Computed values

DFT (r2SCAN) gives hexagonal RaZn₂ (P6/mmm, no. 191) a magnetic moment of 0.00 μB per formula unit.
DFT (PBEsol) predicts that orthorhombic Fe₂CoNiB₂ (Fmm2, no. 42) (remark: another spin order may be lower) has a magnetic moment of 4.94 μB per formula unit.
DFT (r2SCAN) predicts that tetragonal TiNi₁₂Zn₃ (P4/mmm, no. 123) has a magnetic moment of 4.5 μB per formula unit.
DFT (PBEsol) predicts that monoclinic NiTa₂O₆ (C2/m, no. 12) (remark: another spin order may be lower) has a magnetic moment of 2.00 μB per formula unit.
hybrid DFT (HSE06) predicts that ZrSn7O16 (Immm) has a magnetic moment of 0.00 μB per formula unit.
r²SCAN+rVV10 gives rhombohedral MgCd₇Te₁₆ (R-3, no. 148) a magnetic moment of 0.00 μB per formula unit.
DFT (r2SCAN) predicts that orthorhombic MnPd₃Au₂Ni₆ (Pmm2, no. 25) (remark: another spin order may be lower) has a magnetic moment of 8.98 μB per formula unit.
PBE+U gives hexagonal Rb₂CrSn₃O₉ (P6₃/mmc, no. 194) (remark: another spin order may be lower) a magnetic moment of 2.00 μB per formula unit.